Calculations on SrCa2PdPt6B2 [R-3m, rhombohedral] with DFT-r2SCAN yield an ω_p of 2.90 eV, an RMS Fermi velocity of 5.18 ×10⁵ m/s, a ρ·λ of 32.9 ×10⁻¹⁶ Ω m², a minimum plasma frequency of 2.56 eV, a ħω_p (max) of 3.50 eV and a resistivity scaling figure of merit ρλ for the best axis of 25.5 ×10⁻¹⁶ Ω m².
Calculations on Ce2N2Se [P-3m1, trigonal] with DFT-r2SCAN yield a 298 K rms displacement ⟨u_c²⟩^(1/2) of cerium atoms of 0.063 Å, a root-mean-square displacement of cerium perpendicular to the c axis at 298 K of 0.065 Å, a 298 K rms displacement ⟨u_c²⟩^(1/2) of nitrogen atoms of 0.079 Å, a root-mean-square displacement of nitrogen perpendicular to the c axis at 298 K of 0.085 Å, a 298 K rms displacement ⟨u_c²⟩^(1/2) of selenium atoms of 0.075 Å and a root-mean-square displacement of selenium perpendicular to the c axis at 298 K of 0.083 Å.
With DFT-r2SCAN, we obtain for a neutral zirconium antisite on the silver site (12-fold site) in ZrAg2In [P4mm, tetragonal] (32-atom simulation cell) a mean outward relaxation of the nearest neighbours around the defect of 0.033 Å and a maximum change in position of a host atom of 0.110 Å.
Calculations on FePdO4 [I41md] with r²SCAN+U yield an average Fe vibrational frequency ω_av of 267 cm-1, an average Pd vibrational frequency ω_av of 254 cm-1 and an average O vibrational frequency ω_av of 428 cm-1.
Calculations on In2AlNAs2 [P3m1, trigonal] with DFT-HSE06 (remark: without LO-TO splitting) yield a highest optical phonon frequency at Γ of 696 cm-1.
With DFT-r2SCAN, we obtain for TiPd2Bi [P4/mmm] an orbital-resolved DOS at E_F for Ti 3d (eV⁻¹ per Ti atom) of 1.22, an orbital-resolved DOS at E_F for Pd 4d (eV⁻¹ per Pd atom) of 0.21, an orbital-resolved DOS at E_F for Bi 6s (eV⁻¹ per Bi atom) of 0.045 and an orbital-resolved DOS at E_F for Bi 6p (eV⁻¹ per Bi atom) of 0.27.
Calculations on Ba3Ga2 [C2/c] with DFT-r2SCAN yield a minimum Ga–Ga interatomic distance of 2.53 Å, a Ba–Ga nearest-neighbor distance of 3.41 Å and a minimum Ba–Ba interatomic distance of 3.63 Å.
Calculations on YSc2AlN4 [R3m, rhombohedral] with DFT-PBEsol (remark: without LO-TO splitting) yield a highest optical phonon frequency at Γ of 664 cm-1.
Calculations on Pd2Au5AgHg [P-1, triclinic] (ordered P-1 structure with 100% unlike-atom pairs) with PET-MAD-S 1.6 (machine-learned potential) yield a B_0 of 116 GPa.
Calculations on TaMo2Te6 [C2/m, monoclinic] with r²SCAN+rVV10 yield an orbital-resolved DOS at E_F for Ta 5d (eV⁻¹ per Ta atom) of 0.18, an orbital-resolved DOS at E_F for Mo 4d (eV⁻¹ per Mo atom) of 0.44, an orbital-resolved DOS at E_F for Te 5s (eV⁻¹ per Te atom) of 0.004 and an orbital-resolved DOS at E_F for Te 5p (eV⁻¹ per Te atom) of 0.13.
With DFT-r2SCAN, we obtain for LiZn4P3 [R-3m, rhombohedral] a hull distance of 31 meV per atom, a cohesive energy of the solid of 2.59 eV per atom and a ρ_calc of 4.32 g/cm3.
With r²SCAN shifted to the HSE06 gap, we obtain for Ca2SiO4 [P21/c, monoclinic] a refractive index n (λ → ∞) of 1.67, a high-frequency dielectric constant ε_∞ of 2.79, a refractive index at a wavelength of 589 nm of 1.69, a birefringence in the long-wavelength limit of 0.016, a birefringence at 589 nm of 0.016 and a V_d of 61. In the lab, it shows a refractive index of 1.715 (β (larnite), at 589 nm) and a size of the birefringence of 0.023 (larnite, at 589 nm).
Calculations on Ti4RuAu [P4/mmm] (+3.6% uniaxial strain along [001], other dimensions held) with DFT-r2SCAN yield a reflectance R at λ = 589 nm of 59.66 %, a refractive index at a wavelength of 589 nm of 3.713, an Im(ñ) at 589 nm of 3.821, a refractive index at a wavelength of 193 nm of 1.138 and an Im(ñ) at 193 nm of 2.377.
With DFT-PBEsol, we obtain for SnO2 [Ama2, orthorhombic] (remark: doubtful: two programs disagree under PBEsol) an Im(ñ) at 193 nm of 0.377.
Calculations on the (100) Pd3S surface [Cmcm, orthorhombic] (t_film = 7.3 Å) with DFT-r2SCAN yield a specific surface energy of 1.36 J m-2.
With DFT-HSE06, we obtain for YAgSSe [R-3m, rhombohedral] a cell volume per atom of 23.3 Å³ per atom.
Calculations on LaCoGaN [P4/nmm, tetragonal] with DFT-r2SCAN yield an imaginary part of the interband dielectric function at 0.5 eV of 19, an imaginary part of the interband dielectric function at 0.75 eV of 30, an imaginary part of the interband dielectric function at 1 eV of 30, an imaginary part of the interband dielectric function at 1.25 eV of 26, an imaginary part of the interband dielectric function at 1.5 eV of 21 and an imaginary part of the interband dielectric function at 2 eV of 13.
Calculations on PdCu2Si [P4/mmm, tetragonal] with PET-OMat-S (machine-learned potential) yield a B_0 of 154 GPa.
Calculations on Zr3Rh [Cmcm, orthorhombic] with DFT-r2SCAN yield a critical temperature for superconductivity with Coulomb parameter μ* = 0.10 of 7.8 K and a critical temperature for superconductivity with Coulomb parameter μ* = 0.16 of 4.8 K.
With r²SCAN+rVV10 shifted to the HSE06 gap, we obtain for K7O2Br3 [I4/mmm, tetragonal] a refractive index n (λ → ∞) of 1.62, a high-frequency dielectric constant ε_∞ of 2.64, a refractive index at a wavelength of 589 nm of 1.69, a birefringence in the long-wavelength limit of 0.013, a birefringence at 589 nm of 0.004 and an absorption threshold for vertical transitions at α = 1 μm⁻¹ of 2.35 eV.
Calculations on Co4AuSn5 [P4/mmm, tetragonal] with DFT-PBEsol yield a lattice parameter a of 3.095 Å, a c lattice constant of 16.99 Å, a ρ_calc of 10.47 g/cm3 and an average distance from each atom to its closest neighbor of 2.721 Å.
With DFT-HSE06, we obtain for Li2MgTiSe4 [P2/m, monoclinic] (at the lattice parameters of Li2MgZrSe4) a calculated minimum direct band gap of 0.943 eV.
With r²SCAN+U shifted to the HSE06 gap, we obtain for Rb2KCrOF5 [Fmm2, orthorhombic] a calculated absorption onset energy minus bandgap of 0.15 eV, an absorption threshold for vertical transitions at α = 10 μm⁻¹ of 4.92 eV, a direct absorption coefficient at 589 nm of 0.00 per μm and an ideal solar cell efficiency η (thickness L = 0.5 μm, direct absorption) of 2.2 %.
With SevenNet-l3i5 (machine-learned potential), we obtain for Ir7NiGe4 [C2/m, monoclinic] a B_0 of 242 GPa.
Calculations on the (101) Ag2CdSnSe2S2 surface [Fmm2, orthorhombic] (Se2S termination above 2 Ag, from the bulk band edges) with DFT-HSE06 yield a surface electron affinity χ of 5.25 eV.
With r²SCAN+rVV10, we obtain for non-crystalline Ti0.39Si0.37Hf0.24O2 (remark: a learned potential made the glass) a high-frequency dielectric constant ε_∞ of 3.73 and a static relative permittivity of 13.1.
With DFT-r2SCAN, we obtain for Ag2Zn3Al3 [C2/m, monoclinic] a ⟨q_Bader⟩(Ag) of -0.77 e, a ⟨q_Bader⟩(Zn) of -0.14 e and a ⟨q_Bader⟩(Al) of 0.66 e.
With r²SCAN with HSE06 band edges, we obtain for an oxygen-for-antimony substitution in Pa3Rh3Sb4 [I-43d, cubic] a ZPL for capture of a valence-band hole (initial charge state -2) of 0.54 eV, a d_FC (hole capture, initial charge state -2) of 0.07 eV, a PL band maximum ħω_max for radiative capture of a VBM hole in charge state -2 of 0.47 eV and a PL FWHM (300 K, hole capture, initial charge -2) of 0.14 eV.
Calculations on TmTe2 [P4/nmm, tetragonal] with r²SCAN+rVV10 yield a wavelength at the reflectance minimum of 560 nm and a reflectance at the local minimum of the reflection spectrum of 25 %.
Calculations on CaAu4As [F-43m, cubic] with DFT-r2SCAN yield a lightness (L*) of 79, an a* value of 1, a b* of 1 and a C* (CIELAB color) of 1.
With r²SCAN+rVV10, we obtain for AgPbOBr [P4/nmm, tetragonal] an ab-plane hole mass of 6.2 mₑ and a hole effective mass along the c axis of 0.65 mₑ.
Calculations on PdTeO3 [P21/m] (+2% biaxial strain in the (001) plane) with DFT-HSE06 yield a calculated minimum direct band gap of 2.623 eV and a median of the energy distribution of optical transitions of 7.139 eV.